First-principles data

When In3Rh (#136) is calculated with r²SCAN, the vibrational free energy (50 K) is 20 meV/atom, the vibrational free energy (100 K) is 13 meV/atom, the vibrational free energy (200 K) is -16 meV/atom, the vibrational free energy (298 K) is -56 meV/atom, the vibrational free energy (600 K) is -223 meV/atom and the vibrational free energy (1000 K) is -505 meV/atom.
When InNi2Tm2 (#127) is calculated with r²SCAN with the coupling to phonons, the Sommerfeld coefficient γ in r2SCAN is 8.13 mJ/(mol K²).
We ran r²SCAN on Co2IrNi3 (#12) and found that its magnetisation is 1.16 T and its spin polarisation at Fermi level is -57 %.
When BaK4O18V6 (#161) is calculated with r²SCAN shifted to the HSE06 gap, the refractive index at long wavelengths is 1.84, the electronic permittivity is 3.40, the refractive index at 589 nm is 1.89, the birefringence at long wavelengths is 0.020, the birefringence at 589 nm is 0.024 and the Abbe number is 23.
When AcLiO5Pu (#15) is calculated with r²SCAN shifted to the HSE06 gap, the refractive index at 589 nm (along b) is 2.07, the refractive index at 589 nm (nearly perpendicular to the bc plane) is 2.12 and the refractive index at 589 nm (at 5° from c) is 2.15.
We ran r²SCAN on a neutral P monovacancy in NdO4P (#14) (P-rich growth conditions) and found that its formation energy is 12.84 eV.
When H at an interstitial site in InLa3O6 (#36) is calculated with HSE, the transition level above valence band (+1/-1) is 3.31 eV and the transition level below conduction band (+1/-1) is 0.96 eV.
We ran r²SCAN on InMg2NbO6 (#146) and found that its rms displacement along one axis (O, 0 K) is 5.4 pm, its rms displacement along one axis (O, 300 K) is 7.4 pm, its rms displacement along one axis (Mg, 0 K) is 5.0 pm, its rms displacement along one axis (Mg, 300 K) is 7.3 pm, its rms displacement along one axis (Nb, 0 K) is 3.1 pm and its rms displacement along one axis (Nb, 300 K) is 5.7 pm.
We ran r²SCAN+rVV10 shifted to the HSE06 gap on Na2TlGdI6 (C2) and found that its onset of direct absorption at 1 per μm is 4.15 eV, its calculated onset above band gap is 0.39 eV, its onset of direct absorption at 10 per μm is 5.07 eV, its direct absorption at 589 nm is 0.00 per μm and its efficiency of an ideal solar cell 0.5 μm thick by direct absorption is 0.0 %.
When AlNa4O8Sc3 (#166) is calculated with r²SCAN, the energy above hull is 50 meV/atom, the cohesive energy is 5.66 eV/atom and the density is 3.57 g/cm³.
When MoTa2 (#69) is calculated with SOGGA, the volume is 16.7 Å³/atom.
When the (10-10) face of AsFrSn (#186) (3.7 Å thick layer) is calculated with HSE, the calculated smallest direct gap is 1.216 eV.
When Cl8FeP (#57) is calculated with r²SCAN+U+rVV10 shifted to the HSE06 gap, the onset of direct absorption at 1 per μm is 3.86 eV, the calculated onset above band gap is 0.09 eV, the onset of direct absorption at 10 per μm is 3.92 eV, the direct absorption at 589 nm is 0.00 per μm and the efficiency of an ideal solar cell 0.5 μm thick by direct absorption is 0.2 %.
When GaN with an a-La0.7Ti0.3ON0.43 overlayer is calculated with r²SCAN with hybrid band edges (remark: a learned potential made the glass; this method failed a lab check: barrier for electrons), the electron barrier is 1.162 eV.
We ran PET-OMAD-S (machine-learned potential) on Ti3Ru2Ir (P4/mmm) and found that its elastic constant C44 is 92.19 GPa, its Poisson's ratio (Hill average) is 0.323, its longitudinal speed of sound in a polycrystal is 5.581 km/s, its transverse speed of sound in a polycrystal is 2.854 km/s and its elastic Debye temperature is 392.4 K.
When BaO6SrWY (#3) is calculated with r²SCAN+U, the energy above hull is 28 meV/atom and the density is 6.80 g/cm³.
We ran r²SCAN+rVV10 on recoil-free γ-ray resonance absorption by tin-119 in Ba2BrSn (#12) and found that its isomer shift against CaSnO3 or SnO2 (Sn) is 2.02 mm/s, its quadrupole splitting (Sn) is -1.77 mm/s, its field gradient Vzz (Sn) is 20.5 ×10²¹ V/m² and its field gradient's asymmetry (Sn) is 0.51.
When BiO3Sr (#167) is calculated with r²SCAN, the mean Bader charge (Sr) is 1.64 e, the mean Bader charge (Bi) is 2.22 e and the mean Bader charge (O) is -1.29 e.
When beta-NaS (+3% biaxial strain parallel to (0001)) is calculated with GGA-PBEsol, the lowest optical phonon at the zone centre (negative if imaginary) is 64.98 cm⁻¹, the mean lattice thermal conductivity at 300 K is 1.060 W/(m K), the lattice thermal conductivity across the c axis at 300 K is 1.249 W/(m K), the lattice thermal conductivity along the c axis at 300 K is 0.684 W/(m K) and the mean lattice thermal conductivity at 300 K with a single isotope of each element is 1.061 W/(m K).
When H6LiRuY (#216) is calculated with HSE, the calculated band gap is 4.05 eV.
When substitutional B on the Si site in O2Si (#20) (optimal growth conditions for forming the defect) is calculated with r²SCAN with HSE06 band edges (remark: further charges may be stable), the formation energy with Fermi level in mid gap is 0.91 eV.
When As2Ba10Se7 (#14) is calculated with r²SCAN, the volume is 37.9 Å³/atom.
When the (001) face of Ba2CaN4W (#70) (Ba termination above Ca, from the bulk band edges) is calculated with HSE, the surface electron affinity is 0.27 eV.
When C14H8N2S2 (#14) is calculated with r²SCAN+rVV10 shifted to the HSE06 gap, the refractive index at 589 nm (at 31° from a) is 2.09, the refractive index at 589 nm (at 10° from c) is 2.19 and the refractive index at 589 nm (along b) is 2.44.